| Compound | Space group | System | Method | Transition level ε(+/0) measured from the VBM [eV] | Donor ionization energy (+/0) [eV] | Acceptor ionization energy (0/-) [eV] | Transition level ε(0/-) measured down from the CBM [eV] |
|---|---|---|---|---|---|---|---|
| BaAl2O7B2 | #155 | Si_B | r2SCAN with HSE06 band edges | 3.21 | 3.17 | 4.57 | 1.82 |